DFT results

[DFT-PBEsol] CaPd2SnSi [I4mm]: formation energy = -0.7 eV/atom
[DFT-r2SCAN] NiPd2Cu6 [C2/m]: mean Bader charge (Ni) = 0.12 e, mean Bader charge (Pd) = -0.37 e, mean Bader charge (Cu) = 0.10 e